Simulation summary

intermetallic La2Pd7Al12 (space group P-6); r2SCAN; reflectance (450 nm): 48 %; reflectance (550 nm): 51 %; reflectance (633 nm): 53 %; reflectance (650 nm): 53 %
Y6Si2Te3Se (space group C2/m); r2SCAN+rVV10; reflectance (450 nm): 31 %; reflectance (550 nm): 32 %; reflectance (633 nm): 36 %; reflectance (650 nm): 36 %